Calculations on tetragonal intermetallic V2Co2Rh (No. 127) with DFT (r2SCAN) yield a Bader partial charge averaged over V sites of 1.11 e, a Bader partial charge averaged over Co sites of -0.76 e and a Bader partial charge averaged over Rh sites of -0.70 e.